## Ca4Bi2Te in I-42d, #122, neutral missing Ca atom, calcium-rich environment
r²SCAN+rVV10 results
unrelaxed formation energy: 3.52 eV

## SrMo2O5(SeO3)2 in P-1, #2, neutral missing Se atom, 2i site at (0.27, 0.77, 0.68), Se-rich conditions
r²SCAN+rVV10 results
unrelaxed formation energy: 8.65 eV
change of net moment: 2 μB

## Ba2Cu5F14 in C2/c, neutral Cu vacancy, site 8f at 0.04 0.36 0.64, Cu-rich
r2SCAN results
unrelaxed formation energy: 5.29 eV